monoclinic KMgCrSe₃ [P2₁/m] | r²SCAN+rVV10 | nearest-neighbour Mg–Se distance: 2.46 Å | nearest-neighbour Cr–Se distance: 2.48 Å | nearest-neighbour K–Se distance: 3.25 Å
monoclinic Cu₂Mg₃Si₄O₁₄ [C2/c] | r2SCAN meta-GGA | nearest-neighbour Si–O distance: 1.59 Å | nearest-neighbour Cu–O distance: 1.81 Å | nearest-neighbour Mg–O distance: 1.96 Å
monoclinic Ca₂Mg₅Si₈O₂₂F₂ [C2/m] | r2SCAN meta-GGA | nearest-neighbour Si–O distance: 1.59 Å | nearest-neighbour Mg–O distance: 2.01 Å | nearest-neighbour Mg–F distance: 2.02 Å | nearest-neighbour Ca–O distance: 2.32 Å
Ca5MnP4 [Cm] | r2SCAN meta-GGA | nearest-neighbour Mn–P distance: 2.50 Å | nearest-neighbour Ca–P distance: 2.66 Å
monoclinic Ba₂BiAmO₆ [C2/m] | r2SCAN meta-GGA | nearest-neighbour Am–O distance: 2.15 Å | nearest-neighbour Bi–O distance: 2.30 Å | nearest-neighbour Ba–O distance: 2.70 Å
Nd4S3Br6 [C2/c] | r²SCAN+rVV10 | nearest-neighbour Nd–S distance: 2.78 Å | nearest-neighbour Nd–Br distance: 2.97 Å
orthorhombic La₆Mg₅In [Cmmm] | r2SCAN meta-GGA | nearest-neighbour La–Mg distance: 3.40 Å | nearest-neighbour La–In distance: 3.42 Å
cubic Ca₂VH₆ [Fm-3m] | r2SCAN meta-GGA | nearest-neighbour V–H distance: 1.79 Å | nearest-neighbour Ca–H distance: 2.58 Å